Calculated properties

## Tl2CdGeSe4 in I-42m
r2SCAN results
total magnetic moment per formula unit: 0.00 μB

## MnPd in P4/mmm
HSE06 results
remark: not the ground state
net moment per formula unit: 4.84 μB

## Ba3Sr4Ca2 in C2/m
r2SCAN results
magnetic moment: 0.00 μB/formula unit

## AuMn2Zn in I-4m2
r2SCAN+rVV10 results
remark: not the ground state
magnetic moment: 8.07 μB/formula unit

## Ag2CdSiO4 in I-4
r2SCAN results
magnetic moment: 0.00 μB/formula unit

## VPtS2Se2 in C2/m
HSE06+D3(BJ) results
remark: another spin order may be lower
total magnetic moment per formula unit: 1.12 μB

## BiSbTe3 in P21/m
r2SCAN+rVV10 results
net magnetic moment: 0.00 μB/formula unit

## NiRuGa2 in P4/mmm
r2SCAN results
total spin moment: 0.00 μB/formula unit

## Ba5Si2Te in I4/mcm
r2SCAN results
magnetic moment per formula unit: 1.27 μB

## Na23In(CN2)12 in Cm
r2SCAN results
magnetic moment per formula unit: 0.00 μB

## IrBi2 in P2_1/c
r2SCAN+rVV10 results
net moment per formula unit: 0.00 μB

## RbHg2AsBr2 in Amm2
r2SCAN+rVV10 results
magnetic moment per formula unit: 0.00 μB

## MnBPO5 in P3_121
PBE+U results
remark: another spin order may be lower
magnetic moment: 1.66 μB/formula unit

## TbCrC2 in Pnma
r2SCAN results
remark: 4f moments left out
total spin moment per formula unit: 0.00 μB

## BaCoSi2 in Cmcm
r2SCAN results
total magnetic moment per formula unit: 0.00 μB

## Ho2SeS2 in Fddd
HSE06 results
remark: 4f moments left out
magnetic moment: 0.00 μB per formula unit

## CdCoV2O7 in Ima2
PBE+U results
magnetic moment: 0.00 μB per formula unit

## SrTiO2(TeO3) in P-1
r2SCAN results
net magnetic moment: 0.00 μB per formula unit

## FeNiC2O6 in R-3
vdW-DF-cx results
remark: not the ground state
net moment per formula unit: 2.21 μB

## MnZn8 in C2/m
r2SCAN results
magnetic moment per formula unit: 0.00 μB

## Bi7ScV24O72 in C2
r2SCAN results
total spin moment: 0.00 μB/formula unit

## Sr8Ir4CoPd3 in R3m
rVV10 results
remark: another spin order may be lower
total spin moment: 2.04 μB per formula unit

## L21 TmAg2In
PBE results
remark: other calculations of this phase find no net moment
magnetic moment: 1.41 μB/formula unit

## Ti3WC4 in C2/m
r2SCAN results
total magnetic moment per formula unit: 0.00 μB

## CrB-type YbSi in Cmcm
r2SCAN+rVV10 results
net moment: 0.00 μB/formula unit

## Mg2(BO3)F in Pna21
r2SCAN+U results
magnetic moment per formula unit: 0.00 μB

## CsCl-type ZrOs
r2SCAN results
total magnetic moment: 0.00 μB per formula unit

## Ag2TiSe3 in Fmm2
HSE06+D3 results
total magnetic moment: 0.00 μB/formula unit

## K2GaAlSe4 in I-42m
HSE06 results
total spin moment per formula unit: 0.00 μB

## Cs2MgMnAg2S4 in C222
HSE06 results
remark: another spin order may be lower
magnetic moment: 5.0 μB per formula unit

## AgHgCl4 in P21/c
r2SCAN+rVV10 results
magnetic moment: 0.00 μB/formula unit

## V4Se4Br3Cl in Cm
r2SCAN+D3(BJ) results
remark: another spin order may be lower
total spin moment: 8.00 μB per formula unit